{"compound": "Y2C", "space_group": "R-3m, No. 166", "method": "PBEsol", "volume of the unit cell (hexagonal axes) [Å³]": 200.8, "number of formula units Z": 3, "volume per atom [Å³]": 22.31}
{"compound": "In4AuCuSr2", "space_group": "Amm2, No. 38", "method": "PBEsol", "volume of the conventional unit cell (16 atoms) [Å³]": 388.0, "volume per atom [Å³]": 24.25}
{"compound": "L12 AgPt3", "space_group": "Pm-3m, No. 221", "method": "r2SCAN", "volume of the unit cell (Z = 1) [Å³]": 62.48}
{"compound": "HgZn2SeTe2", "space_group": "I-4m2, No. 119", "method": "PBE+D3", "unit cell volume [Å³]": 345.7, "number of atoms in the cell": 12}
{"compound": "Mg4BeSe3Te2", "space_group": "Imm2, No. 44", "method": "MACE-MPA-0 (machine-learned potential)", "volume of the unit cell [Å³]": 551.7, "number of formula units Z": 2}
{"compound": "HgAg2SiS4", "space_group": "I-42m, No. 121", "method": "r2SCAN", "conventional cell volume [Å³]": 358.9, "number of atoms in the cell": 16}
{"compound": "cubic perovskite SrSiO3", "method": "r²SCAN+D4", "cell volume V (Z = 1) [Å³]": 48.62}
{"compound": "BiSb3Te6", "space_group": "Pm, No. 6", "method": "PET-OMat-S+D3(BJ) (machine-learned potential)", "cell volume V (Z = 1) [Å³]": 324.4, "volume per atom [Å³]": 32.44}
{"compound": "PuS", "space_group": "Fm-3m, No. 225", "method": "rMS-RPBEl", "unit cell volume (Z = 4) [Å³]": 173.6, "volume per atom [Å³]": 21.70}
{"compound": "LaBi2Sb2", "space_group": "Cmcm", "method": "PBEsol", "unit cell volume [Å³]": 582.4, "number of atoms in the cell": 20, "volume per atom [Å³]": 29.12}
{"compound": "Ta4Sr2Pb3Ba3O18", "space_group": "P-6, No. 174", "method": "r2SCAN", "unit cell volume [Å³]": 488.4, "number of formula units Z": 1}
{"compound": "WMg3O6", "space_group": "R-3, No. 148", "method": "r²SCANh", "volume of the conventional unit cell (hexagonal axes, Z = 6) [Å³]": 648.6}